Calculated properties

crystal  symmetry  case  method  remark  result
Cs₄SeS  P4/mmm, No. 123  -  r2SCAN+rVV10  -  m*_DOS (electrons) 0.35 mₑ; NC (300 K) 5.2e+18 cm^-3; ΔE to next CB 0.47 eV; effective mass of a hole (m*h) 2.7 mₑ; DOS effective mass m*_DOS (holes) 6.6 mₑ; NV (300 K) 4.2e+20 cm^-3
amorphous silicon aluminum magnesium strontium oxide (Al/(Si+Al+Mg+Sr) = 0.16, Mg/(Si+Al+Mg+Sr) = 0.16, Sr/(Si+Al+Mg+Sr) = 0.11)  -  -  r2SCAN+rVV10  a learned potential made the glass  density 2.79 g/cm3
PaCu₅  F4̄3m, No. 216  -  r²SCAN  -  distance to the convex hull 0.0 meV/atom; atomisation energy per atom 4.37 eV atom⁻¹; density 10.7 g/cm3; formation enthalpy with spin-orbit coupling -0.087 eV atom⁻¹
CuMoS₂  P3̄, No. 147  -  r2SCAN+rVV10  -  cell volume per atom 16.1 A^3/atom
CsMn₄Cl₉  I4₁/a, No. 88  -  r2SCAN+U+rVV10  -  net magnetization 0.00 μ_B/atom
VW₄Ir₅  P4/mmm, No. 123  -  r²SCAN  metallic, and in good metals electrons carry most of the heat  B/G 1.77; vl 5.51 km/s; transverse wave speed cT 3.13 km/s; Debye sound velocity vD 3.48 km/s; characteristic Debye temperature Θ 424 K; κ_min 1.1 W/(m K)
AgGe₂Te₃  Immm, No. 71  (101) facet  r2SCAN+rVV10  -  surface energy σ 0.46 J m⁻²
α-quartz GeO₂  P3₁21, No. 152  Si_Ge-N_O  HSE06  the host may rearrange around N_O–Si_Ge(+2); the host may rearrange around N_O(+2)  binding energy of the complex for Fermi level at the host's own trapped hole's level (positive if bound) -0.18 eV
TiGaSi  Cmcm, No. 63  (001)-plane biaxial strain: +2.4%, cell clamped out of plane  SevenNet-0 (machine-learned potential)  without LO-TO splitting  highest phonon wavenumber at q = 0 (without LO–TO splitting) 312 1/cm
TiRu₅Ga₄  P4/mmm, No. 123  -  r²SCAN  -  density of electronic states at εF 0.72 per eV per atom
C₂₄H₂₄CuN₆O₁₄S₂  P1̄, No. 2  -  r2SCAN+rVV10  -  opposite-spin valence band edge below the VBM 0.27 eV; spin splitting between the conduction band edges 0.38 eV
Ti₄Ta₂WMo₂  P1̄, No. 2  -  r²SCAN  -  mean net atomic charge of Ti from Bader analysis 1.01 e; mean net atomic charge of Ta from Bader analysis -0.05 e; mean net atomic charge of W from Bader analysis -1.53 e; mean net atomic charge of Mo from Bader analysis -1.21 e
RbNiNpS4  P21/m  -  r²SCAN  -  net magnetization 0.00 μ_B/atom
Ni₆SbSe₂  I4mm, No. 107  -  r²SCAN  -  density 8.38 g/cm3
In2Ge3Br8  C2/m  -  r2SCAN+rVV10  -  cell volume per atom 32.8 A^3/atom
BaZrS₃  C2/m, No. 12  -  r2SCAN+rVV10  -  band gap pressure coefficient -97.1 meV/GPa; calculated band-gap deformation potential dE_g/d ln V 4.28 eV; calculated V(∂Eg^dir/∂V) 4.60 eV; bulk modulus (K) 44.0 GPa
Hf₂Zr₃  C2/c, No. 15  -  r²SCAN  -  density of electronic states at εF 0.71 per eV per atom
Ba₃SrNb₂O₉  P3̄m1, No. 164  (0001) biaxial strain, ε = +2.4%  r²SCAN  -  frequency of the lowest Γ-point optical mode (negative values denote imaginary frequencies) -91.07 1/cm; relative permittivity εr (electronic contribution, averaged over directions) 4.261; directionally averaged long-wavelength refractive index 2.064; ne − no -0.079
LaIrCuGa₅  Imm2, No. 44  -  r²SCAN  -  calculated energy band gap 0.00 eV
Na₂UCl₆  P4₂/mnm, No. 136  -  r2SCAN+U  -  distance to the convex hull 0.0 meV/atom; density 3.19 g/cm3
MgZnSb₄  F222, No. 22  (010) facet  r²SCAN  may be polar  surface energy σ 0.51 J m⁻²
SrLaGaO4  I4mm  -  r²SCAN  -  band gap pressure coefficient -4.5 meV/GPa; calculated band-gap deformation potential dE_g/d ln V 0.70 eV; calculated V(∂Eg^dir/∂V) 0.12 eV; bulk modulus (K) 155 GPa
RaCaCrF7  P21/c  -  r2SCAN+U  -  cell volume per atom 14.7 A^3/atom
TiNiAs  Pnma, No. 62  -  r²SCAN  -  interband ε2 at 0.5 eV 48; interband ε2 at 0.75 eV 22; interband ε2 at 1 eV 28; interband ε2 at 1.25 eV 29; interband ε2 at 1.5 eV 23; interband ε2 at 2 eV 23
Pm6WO12  R-3  -  r²SCAN  4f levels left out  distance to the convex hull 0.0 meV/atom; density 7.34 g/cm3; formation enthalpy with spin-orbit coupling -3.473 eV atom⁻¹
2D heterostructure HfSe₂/MoTeS  -  -  r2SCAN+rVV10 with HSE06 band edges  this method failed a lab check: barrier for holes  Ev(MoTeS) - Ev(HfSe₂) -0.343 eV
Ta2Co3Ge  P63/mmc  -  r²SCAN  -  K0 220 GPa
Ba₂HfS₄(001)/Ba₂ZrS₄(001)  -  -  r2SCAN+rVV10  -  separation work 0.999 J m⁻²; shortest interatomic distance across the interface 3.06 angstrom; interface dipole potential -0.0665 eV
a-In-Sn-Ga-O (cation ratio In:Sn:Ga = 49:37:14)  -  -  r²SCAN  a learned potential made the glass  dielectric constant κ (static) 15.348
CsNdTe2  R-3m  -  HSE06  -  thermopower S (undoped, a direction, 900 K) -91 μV K⁻¹; thermoelectric power of the undoped crystal parallel to the c axis at 900 K -881 μV K⁻¹
KCdSbCl6  P312  -  r2SCAN+rVV10  -  cell volume per atom 29.7 A^3/atom
MgPd₃Ni₂  P3̄m1, No. 164  -  r²SCAN  -  net magnetization 0.35 μ_B/atom